DFT results

r2SCAN+rVV10 gives ScLu2Se4 in Cmmm a cell volume of 338.2 Å³, a number of atoms in the cell of 14 and a volume per atom of 24.16 Å³. HSE06+D3 predicts that Cu2BeGeTe4 in I-42m has a conventional cell volume (16 atoms) of 390.7 Å³. r2SCAN meta-GGA gives Al3ZnZr2 in R-3m a conventional cell volume (hexagonal axes, 18 atoms) of 310.5 Å³. r2SCAN meta-GGA gives Ga5As4Sb in Imm2 a unit-cell volume of 477.8 Å³ and a number of atoms in the cell of 20. WC gives bcc Rb a unit-cell volume (2 atoms) of 144.6 Å³ and a volume per atom of 72.32 Å³. r2SCANh predicts that monoclinic Cu2GeS3 in Cc has a conventional cell volume (Z = 4) of 438.5 Å³. HSE06 hybrid DFT predicts that Be2GeS4 in I-4 has a volume of the conventional unit cell of 244.0 Å³ and a number of atoms in the cell of 14. DFT (PBEsol) predicts that ZnSc6S2 in P-62m has a unit cell volume (9 atoms) of 165.4 Å³ and a volume per atom of 18.38 Å³. r2SCAN meta-GGA predicts that Sr3AgO4 in P4/mmm has a conventional cell volume (8 atoms) of 129.0 Å³. PBE0 gives antifluorite Rb2S in Fm-3m a conventional cell volume of 470.4 Å³ and a number of atoms in the cell of 12. DFT (PBEsol) predicts that In2RhLa in Cmcm has a conventional cell volume (Z = 4) of 359.5 Å³. PET-MAD-S 1.6 (machine-learned potential) gives Sn2Ge3Te5 in Cm a volume of the conventional unit cell of 600.0 Å³ and a number of formula units Z of 2.